DFT results

amorphous 30.7Al2O3-45.8HfO2-23.5SiO2 (mol%)
functional: r2SCAN+rVV10
remark: a learned potential made the glass; this method failed its lab check; its conductivities tend to be low
Allen-Feldman thermal conductivity at 300 K: 0.849 W/(m K)
300 K thermal diffusivity: 0.361 mm²/s

amorphous Hf80Al20 oxide
functional: r2SCAN+rVV10
remark: a learned potential made the glass; this method failed its lab check; its conductivities tend to be low
Allen-Feldman thermal conductivity at 300 K: 0.852 W/(m K)
300 K thermal diffusivity: 0.334 mm²/s

a-As30Ge11Te43S16
functional: r2SCAN+rVV10
remark: a learned potential made the glass; this method failed its lab check; its conductivities tend to be low
Allen-Feldman thermal conductivity at 300 K: 0.130 W/(m K)
300 K thermal diffusivity: 0.103 mm²/s

amorphous 36.1La2O3-44.9TiO2-19SiO2 (mol%)
functional: r2SCAN+rVV10
remark: a learned potential made the glass; this method failed its lab check; its conductivities tend to be low
Allen-Feldman thermal conductivity at 300 K: 0.730 W/(m K)
300 K thermal diffusivity: 0.331 mm²/s

a-Ge22Sb10Se39Te29
functional: r2SCAN+rVV10
remark: a learned potential made the glass; this method failed its lab check; its conductivities tend to be low
Allen-Feldman thermal conductivity at 300 K: 0.132 W/(m K)
300 K thermal diffusivity: 0.108 mm²/s

amorphous 73.4SiO2-20.3Al2O3-6.3B2O3 (mol%)
functional: r2SCAN+rVV10
remark: a learned potential made the glass; this method failed its lab check; its conductivities tend to be low
Allen-Feldman thermal conductivity at 300 K: 0.930 W/(m K)
300 K thermal diffusivity: 0.515 mm²/s

a-Ge17Si14Se57Te12
functional: r2SCAN+rVV10
remark: a learned potential made the glass; this method failed its lab check; its conductivities tend to be low
Allen-Feldman thermal conductivity at 300 K: 0.131 W/(m K)
300 K thermal diffusivity: 0.110 mm²/s

amorphous 70.2Al2O3-24.6MgO-5.3Ta2O5 (mol%)
functional: r2SCAN+rVV10
remark: a learned potential made the glass; this method failed its lab check; its conductivities tend to be low
Allen-Feldman thermal conductivity at 300 K: 1.35 W/(m K)
300 K thermal diffusivity: 0.549 mm²/s

amorphous 57.3Ta2O5-38.7SiO2-4Ga2O3 (mol%)
functional: r2SCAN+rVV10
remark: a learned potential made the glass; this method failed its lab check; its conductivities tend to be low
Allen-Feldman thermal conductivity at 300 K: 0.606 W/(m K)
300 K thermal diffusivity: 0.299 mm²/s

amorphous Hf62Si38 oxynitride with 50% N
functional: r2SCAN+rVV10
remark: a learned potential made the glass; this method failed its lab check; its conductivities tend to be low
Allen-Feldman thermal conductivity at 300 K: 0.651 W/(m K)
300 K thermal diffusivity: 0.291 mm²/s

amorphous 75.8SiO2-14.3TiO2-6B2O3-3.8Al2O3 (mol%)
functional: r2SCAN+rVV10
remark: a learned potential made the glass; this method failed its lab check; its conductivities tend to be low
Allen-Feldman thermal conductivity at 300 K: 0.858 W/(m K)
300 K thermal diffusivity: 0.484 mm²/s

a-Ge16Se75Te9
functional: r2SCAN+rVV10
remark: a learned potential made the glass; this method failed its lab check; its conductivities tend to be low
Allen-Feldman thermal conductivity at 300 K: 0.132 W/(m K)
300 K thermal diffusivity: 0.105 mm²/s